First-principles data

crystal	symmetry	system	functional	remark	mass enhancement of the quasiparticles
La₂Ir₃NiP₄	P4̄m2	+2.4% shear, axes [110] and [001]	PBEsol+DMFT	doubtful: the cells may differ in a second way, such as a distortion that only some of them made, so their differences needn't come from the stated change	1.088